Simulation summary

DFT-r2SCAN run on SnNiU (space group F-43m, No. 216) finished: total spin moment per formula unit = 0.00 μB
DFT-r2SCAN run on ZrNiN2 (space group R-3m, No. 166) finished: total spin moment per formula unit = 0.00 μB
PBE+U run on FeV7O12F4 (space group Amm2, No. 38) (remark: another spin order may be lower) finished: total spin moment per formula unit = 15.00 μB
DFT-r2SCAN run on C15 BiAu2 finished: total spin moment per formula unit = 0.00 μB
DFT-HSE06 run on SnAg2BaS4 (space group I-42m, No. 121) finished: total spin moment per formula unit = 0.00 μB
DFT (LDA) run on CrSeTe (space group P3m1, No. 156) finished: total spin moment per formula unit = 2.3 μB
r²SCANh run on PbZn15Sn16O48 (space group R3) finished: total spin moment per formula unit = 0.00 μB
DFT-HSE06 run on Ca3MoO5 (space group Cc) (remark: the magnetic order is undecided) finished: total spin moment per formula unit = 2.00 μB